First-principles data

Compound	Theory	Conduction-band offset (In<sub>0.4375</sub>Ga<sub>0.5625</sub>Sb minus AlSb) [eV]	Valence-band offset (AlSb minus In<sub>0.4375</sub>Ga<sub>0.5625</sub>Sb) [eV]	Computed bandgap of AlSb [eV]	Computed bandgap of In<sub>0.4375</sub>Ga<sub>0.5625</sub>Sb [eV]
interface of AlSb with In<sub>x</sub>Ga<sub>1−x</sub>Sb (x = 0.4375), coherently strained to (001)-oriented AlSb	HSE06 with spin–orbit coupling	-0.674	-0.569	1.543	0.300